DFT results

We ran r²SCAN on NbTi3Cu3O12 (space group R-3) and found that its crystallographic density Dx is 5.12 g/cm3.